Computed values

BEEF-vdW predicts that LiZrCoPb [P4/nmm] (remark: doubtful: it includes the strain energy of another functional's geometry) has a total energy with respect to the F-43m-ordered phase of 123.4 meV atom⁻¹.
DFT (r2SCAN) predicts that Co2Fe5 [I4/mmm] has a resistivity–mean free path product along the worst axis of 12.3 ×10⁻¹⁶ Ω m² and a spin polarization of the current of 79 %.
r²SCAN+rVV10 gives the RhTe2/single-layer ZrS3 junction an unrelaxed separation energy per unit area of 0.283 J/m2, an interfacial spacing of 3.44 Å, a WF of the contact of 5.19 eV and a vacuum-level shift ΔE_vac upon sheet adsorption of -0.0345 eV.
r²SCAN+rVV10 gives AuSn2Sb [R3m] an ε2 at 3 eV excluding the intraband (Drude) term of 11 and an ε2 at 5 eV excluding the intraband (Drude) term of 3.7.
DFT (r2SCAN) predicts that Pt14NbTi [P4/mmm] has a mean atomic volume of 15.3 Å³/atom.
r²SCAN+rVV10 gives Tm2GeTe4 [P2/c] a mean atomic volume of 31.4 Å³/atom.
DFT (r2SCAN) predicts that ZnCuAgSiTeS3 [P1] has a mass density of 4.77 g/cc, an energy above the convex hull of competing phases of 63 meV atom⁻¹ and a cohesive energy Ec of 3.51 eV/atom.
DFT (r2SCAN) predicts that VTi5N3 [Cmmm] has a calculated bandgap of 0.00 eV.